Simulation summary

orthorhombic Ba3SrRhAu in Pmm2
functional: r²SCAN
remark: doubtful: the cell and its end members may not have kept one structure
E_mix (ref. Sr4RhAu and Ba4RhAu, both P4/mmm): 3.380 meV atom⁻¹